Within AM05, HfNbC2 (I4_1/amd, #141) is found to have a density of states within about 0.2 eV of the Fermi level of 0.267 states/eV per atom.
Within DFT (PBEsol), Ru2CuAl (I-4m2, #119) is found to have a density of states within about 0.2 eV of the Fermi level of 0.957 states/eV per atom, a mean Fermi velocity of 2.616 10⁵ m/s, a shear modulus (Hill average) of 70.62 GPa, a Young's modulus (Hill average) of 192.1 GPa, an elastic constant C11 of 286.1 GPa and an elastic constant C12 of 176.1 GPa.
L12 PtCu3 was studied in DFT (PBEsol) (remark: doubtful), where its density of states within about 0.2 eV of the Fermi level equals 0.474 states/eV per atom and its mean Fermi velocity equals 5.085 10⁵ m/s.
LiRuGa2 (Fm-3m, #225) was studied in DFT (PBEsol), where its density of states within about 0.2 eV of the Fermi level equals 0.414 states/eV per atom, its mean Fermi velocity equals 7.138 10⁵ m/s, its shear modulus (Hill average) equals 48.02 GPa, its Young's modulus (Hill average) equals 128.4 GPa, its elastic constant C11 equals 153.2 GPa and its elastic constant C12 equals 120.8 GPa.
A (100)-oriented surface of PtPdGeSi (Pmn2_1, #31) (t_film = 5.4 Å) was studied in DFT (PBEsol), where its density of states within about 0.2 eV of the Fermi level equals 0.454 states/eV per atom.
LaAl2 (Fd-3m, #227) (in the CaAl2 lattice) was studied in LAK, where its density of states within about 0.2 eV of the Fermi level equals 0.531 states/eV per atom.
Within DFT (r2SCAN), MgNiAs (F-43m, #216) is found to have a density of states within about 0.2 eV of the Fermi level of 0.512 states/eV per atom and a mean Fermi velocity of 5.882 10⁵ m/s.
bcc Ba (4.5 GPa) was studied in DFT (PBEsol), where its density of states within about 0.2 eV of the Fermi level equals 1.220 states/eV per atom and its mean Fermi velocity equals 4.412 10⁵ m/s.
Within DFT (PBEsol), NbGa3 (I4/mmm) is found to have a density of states within about 0.2 eV of the Fermi level of 0.160 states/eV per atom, a mean Fermi velocity of 3.503 10⁵ m/s, a Drude plasma energy (mean over directions) of 2.302 eV, a Drude plasma energy (in the basal plane) of 2.217 eV, a Drude plasma energy (along c) of 2.464 eV and a resistivity times mean free path, ρλ (mean over directions) of 45.57 10⁻¹⁶ Ω m².
TiTaC (P3m1, #156) was studied in DFT (PBE), where its density of states within about 0.2 eV of the Fermi level equals 0.987 states/eV per atom and its mean Fermi velocity equals 2.634 10⁵ m/s.
NaGe2 (P-3m1, #164) (in the SrGe2 lattice) was studied in DFT (PBEsol), where its density of states within about 0.2 eV of the Fermi level equals 0.463 states/eV per atom and its mean Fermi velocity equals 5.122 10⁵ m/s.
Within LAK, AlWCN (P3m1) is found to have a density of states within about 0.2 eV of the Fermi level of 0.232 states/eV per atom and a mean Fermi velocity of 4.102 10⁵ m/s.